DFT results

tetragonal LaNiRuGe2 (space group I-4m2, No. 119) / MACE-MPA-0 (machine-learned potential) / elastic constant C44: 57.43 GPa / Poisson's ratio (Hill average): 0.287 / longitudinal speed of sound in a polycrystal: 4.260 km/s / transverse speed of sound in a polycrystal: 2.330 km/s / elastic Debye temperature: 293.3 K